Simulation summary

Crystal  Space group  Method  Result
manganese tetraborate  Cmcm  r2SCAN+U  volume of the conventional unit cell (Z = 4) 375.8 Å³; volume per atom 7.830 Å³
B3O4F  Fdd2  r²SCAN  unit-cell volume 876.8 Å³; number of atoms in the cell 64; volume per atom 13.70 Å³